Compound; Symmetry; Case; Theory; Remark; Result; observed
MnFeCo2; P4/mmm, tetragonal; -; DFT (r2SCAN); -; "density 8.28 g/cm³; decomposition energy ΔE_d (compound minus competing phases) 15 meV/atom; E_coh 4.53 eV/atom; Fermi-level density of states 0.31 per eV per atom"; -
Ho2Sn2O7; Fd-3m; (110) surface, ending in half a plane of O over half a plane of HoSn, half a plane of O and HoSnO3; DFT (r2SCAN); 4f levels left out; "energy of filled surface states above the top of the valence band 0.33 eV; lowest empty surface level below the bottom of the conduction band 0.65 eV; scalar surface stress ½ Tr f (positive if tensile) 2.1 N/m"; -
RbH2AsO4; Fdd2, orthorhombic; -; DFT (r2SCAN); -; "E above hull 0.0 meV/atom; E_coh 3.92 eV/atom; density 3.28 g/cm³"; RbH2AsO4 (I-42d): density = 3.28 g/cm³ (single crystal)
HfRh; Pnma, orthorhombic; -; DFT (r2SCAN); -; "spectral reflectance R(λ) at 450 nm 49 %; spectral reflectance R(λ) at 550 nm 47 %; spectral reflectance R(λ) at 633 nm 49 %; spectral reflectance R(λ) at 650 nm 50 %"; -
thallium pyrovanadate (Tl4V2O7); P-3m1, trigonal; -; DFT (r2SCAN); -; bulk modulus 37 GPa; -
TaNb2Pt3; Pmma, orthorhombic; -; DFT (r2SCAN); -; "abs(C_Q) for Nb 10.1 MHz; highest-frequency Nb NQR line 1.60 MHz"; -
ordered Hf0.5Zr0.5O2; Pc, monoclinic; C interstitial migration, ordered ferroelectric, +4 charge state; hybrid DFT (HSE06); -; [1 0 0] migration barrier 0.96 eV; -
chalcopyrite ZnSnAs2; I-42d; -; HSE06 with spin–orbit coupling; -; "Seebeck coefficient S_a of the undoped material at 600 K -432 μV K⁻¹; Seebeck coefficient S_a of the undoped material at 900 K -278 μV K⁻¹; Seebeck tensor component S_cc at 600 K without doping -425 μV K⁻¹; Seebeck tensor component S_cc at 900 K without doping -272 μV K⁻¹"; -
barium hexafluorosilicate (BaSiF6); R-3m, rhombohedral; -; DFT (r2SCAN); -; "principal EFG component V_zz at the F site 11.9 ×10²¹ V/m²; η of the EFG at F 0.30"; -
tin(II) iodide (SnI2); C2/m, monoclinic; (0 0 1) face, terminated by half a plane of Sn over I; r2SCAN+rVV10; -; Sn surface-atom displacement along the outward normal, referenced to the slab center -0.20 Å; -
Ta2Se; P4/nmm, tetragonal; -; r2SCAN+D4; -; "exfoliation energy 25.4 meV/Å²; E_exf (no vdW term) 9.2 meV/Å²"; -
Lu3As2Se; I4/mmm, tetragonal; spin-orbit: if heavy; Ziman's formula (on r2SCAN's electron-phonon coupling, with PBEsol's spin-orbit correction); -; r2SCAN phonon-limited temperature coefficient of resistivity α at 300 K with any correction for spin-orbit coupling 0.353 % per K; -
MnSnSe4; P2/m, monoclinic; 2D sheet, 3L; r2SCAN+rVV10; -; cleavage energy 0.32 J/m^2; -
Mg2Ti4O9; P-3c1, trigonal; -; r2SCAN+U; -; "E above hull 25 meV/atom; density 4.13 g/cm³"; -
LiMg4Os2H13; P63/mmc, hexagonal; Os-on-Mg antisite, Wyckoff 4e, x = 0, y = 0, z = 0.15; hybrid DFT (HSE06); further charges may be stable; "transition level ε(+/0) measured from the VBM 2.02 eV; transition level ε(+/0) measured down from the CBM 2.57 eV; transition level ε(0/2−) measured from the VBM 2.76 eV; transition level ε(0/2−) measured down from the CBM 1.83 eV; transition level ε(2−/4−) measured from the VBM 3.75 eV; transition level ε(2−/4−) measured down from the CBM 0.84 eV"; -
Cd2AsCl; R3m, rhombohedral; -; WC; -; cell volume per atom 28.6 Å³ per atom; -
V0.476Ti0.524Te2; P-3m1, trigonal; random solid solution; r2SCAN+rVV10; -; cell volume per atom 26.6 Å³ per atom; -
V5Mn3; P4/mmm, tetragonal; -; DFT (r2SCAN); -; "bare Drude plasma energy 4.28 eV; lowest principal unscreened plasma frequency 3.06 eV; lowest-energy plasmon 10.30 eV; solar-weighted absorptance of an optically thick sample 40 %; VLT (10 nm film) 17 %; spectral width of the indefinite-permittivity range 0.00 eV"; -
ScMn3Co4Sb4; P-43m; -; DFT (r2SCAN); -; "G-modulus 62 GPa; tensile modulus 153 GPa"; -
Ta2Te; P4/nmm, tetragonal; -; r2SCAN+rVV10; -; DOS(E_F) (with SOC) 0.76 per eV per atom; -
Sn2PtSe6; P-31m; -; rVV10; -; lowest ω_opt(Γ) (< 0 if imaginary) 46.54 1/cm; -
C2H3CuN4S; P21/c, monoclinic; -; r2SCAN+rVV10; -; "principal EFG component V_zz at the Cu site -3.60 ×10²¹ V/m²; η of the EFG at Cu 0.74; abs(C_Q) for Cu 19.1 MHz; highest-frequency Cu NQR line 10.4 MHz; principal EFG component V_zz at the S site 22.0 ×10²¹ V/m²; η of the EFG at S 0.27"; -
HoNi2Al5; Immm, orthorhombic; (1 2 1) face, NSP calculation; DFT (r2SCAN); -; workfunction 4.28 eV; -
Hf2RhAu3; P4mm, tetragonal; -; DFT (r2SCAN); -; bulk modulus 180 GPa; -